Simulation summary

We ran r²SCAN on HfCo6Ge6 [P6/mmm] and found that its states at Fermi level with spin-orbit coupling is 0.50 per eV per atom.
When Bi2MnIrO8 [Cmmm] is calculated with r2SCAN+U, the states at Fermi level with spin-orbit coupling is 0.25 per eV per atom.
We ran r²SCAN on ThPuH5 [P4/mmm] and found that its states at Fermi level with spin-orbit coupling is 0.57 per eV per atom.
We ran r²SCAN on La2ScIr4Ge3 [P-4m2] and found that its states at Fermi level with spin-orbit coupling is 0.53 per eV per atom.
When Ca2Pt3Ga4Si [P-4m2] is calculated with r²SCAN, the states at Fermi level with spin-orbit coupling is 0.39 per eV per atom.
We ran r²SCAN on Pt2CuAu8 [C2/m] and found that its states at Fermi level with spin-orbit coupling is 0.33 per eV per atom.
When La2ScHfPt2 [Ibam] is calculated with r²SCAN, the states at Fermi level with spin-orbit coupling is 0.95 per eV per atom and the cohesive energy with spin-orbit coupling is 5.63 eV/atom.
When Sn4As2P [I-42m] is calculated with r2SCAN+rVV10, the states at Fermi level with spin-orbit coupling is 0.53 per eV per atom.
We ran r²SCAN on Nb2W8Mo [C2/m] and found that its states at Fermi level with spin-orbit coupling is 0.37 per eV per atom.
We ran r²SCAN on Ni2RhIr [Pmm2] and found that its states at Fermi level with spin-orbit coupling is 1.18 per eV per atom and its cohesive energy with spin-orbit coupling is 5.17 eV/atom.
We ran r²SCAN on Zr4MoPt [F-43m] and found that its states at Fermi level with spin-orbit coupling is 0.73 per eV per atom.
We ran r2SCAN+rVV10 on La4GaSbN [Cmcm] and found that its states at Fermi level with spin-orbit coupling is 0.71 per eV per atom.
We ran r²SCAN on PdTeS [C2/m] and found that its states at Fermi level with spin-orbit coupling is 0.32 per eV per atom.
We ran r2SCAN+U on Am2TiVO6 [C2/m] and found that its states at Fermi level with spin-orbit coupling is 0.90 per eV per atom.
When Pd4SnSi [Pnma] is calculated with r²SCAN, the states at Fermi level with spin-orbit coupling is 0.20 per eV per atom.
When Sr2GaSn2 [C2/m] is calculated with r²SCAN, the states at Fermi level with spin-orbit coupling is 0.23 per eV per atom.
We ran r²SCAN on KHgZnF6 [P-31c] and found that its states at Fermi level with spin-orbit coupling is 0.40 per eV per atom.
When BaSb2Te4 [Cmcm] is calculated with r2SCAN+rVV10, the states at Fermi level with spin-orbit coupling is 0.007 per eV per atom.
We ran r²SCAN on Ag3Au6Ga [P2_1/m] and found that its states at Fermi level with spin-orbit coupling is 0.29 per eV per atom.
When SrHg2In2 [I4/mmm] is calculated with r²SCAN, the states at Fermi level with spin-orbit coupling is 0.37 per eV per atom.
We ran r²SCAN on HfVB4 [P6/mmm] and found that its states at Fermi level with spin-orbit coupling is 0.30 per eV per atom and its cohesive energy with spin-orbit coupling is 6.78 eV/atom.
We ran r²SCAN on LaPt4Ga [Cmmm] and found that its states at Fermi level with spin-orbit coupling is 0.27 per eV per atom.
We ran r²SCAN on La3Au8Sn3 [Immm] and found that its states at Fermi level with spin-orbit coupling is 0.42 per eV per atom.
When Y3Au7Sn3 [P6_3/m] is calculated with r²SCAN, the states at Fermi level with spin-orbit coupling is 0.38 per eV per atom.